Calculated properties

C$_{12}$H$_{12}$CoN$_{10}$O$_2$ (Aea2, no. 41) by r2SCAN+rVV10 -> magnetisation 0.096 T
RbEuAsS3 (P21/c) by r2SCAN+rVV10 -> magnetisation 0.52 T
Pd12Pt3Au (P4/mmm) by r²SCAN -> magnetisation 0.26 T, spin polarisation at Fermi level -44 %
Ir2 Ni1 Si1 (I4/mcm, no. 140) by r²SCAN -> magnetisation 0.12 T, spin polarisation at Fermi level -16 %